Task: estimate the r²SCAN+rVV10 result for Na₂Ba(O₂)₂ (C2/m, no. 12).
Answer: magnetic moment per formula unit 0.00 μB

Q: What does HSE06+D3 give for 4H-SnS₂?
A: The magnetic moment per formula unit is 0.00 μB.

Q: What does PBEsol give for B2 YRh (Pm3̄m, no. 221)?
A: The magnetic moment per formula unit is 0.00 μB.

Task: estimate the r2SCAN result for Ce4ThN5 (I4/m).
Answer: magnetic moment per formula unit 3.11 μB

Task: estimate the PBEsol+SOC result for CrRu₂Si (R3̄m, no. 166).
Answer: magnetic moment per formula unit 0.00 μB

Q: What does rev-vdW-DF2 give for CrOCl (Pmmn, no. 59)?
A: The magnetic moment per formula unit is 3.0 μB.

Q: What does r2SCAN give for Ti₅Pd₆Cu (Immm, no. 71)?
A: The magnetic moment per formula unit is 0.00 μB.

Task: estimate the r²SCAN+rVV10 result for K₂Hg₃Se₄ (Pbcn, no. 60).
Answer: magnetic moment per formula unit 0.00 μB

Q: What does r2SCAN give for InGeTaO₆ (P4₂nm, no. 102)?
A: The magnetic moment per formula unit is 0.00 μB.

Q: What does r2SCAN give for L12 Pt₃Ga?
A: The magnetic moment per formula unit is 0.00 μB.

Task: estimate the r2SCAN result for Fe₄BSb₂ (I4/mcm, no. 140) (remark: the magnetic order is undecided).
Answer: magnetic moment per formula unit 9.70 μB

Task: estimate the r2SCAN result for Co₃Ir₂Pt (P3m1, no. 156).
Answer: magnetic moment per formula unit 0.00 μB

Q: What does r2SCAN give for Hf₃ZrN (Pmn2₁, no. 31)?
A: The magnetic moment per formula unit is 0.00 μB.

Task: estimate the r2SCAN result for La2MnNbO6 (P21/c).
Answer: magnetic moment per formula unit 4.0 μB

Q: What does r2SCAN give for Mg₃MnC (P3m1, no. 156)?
A: The magnetic moment per formula unit is 0.00 μB.

Q: What does r2SCAN give for Be₂P₃O₆F₇ (R32, no. 155)?
A: The magnetic moment per formula unit is 0.00 μB.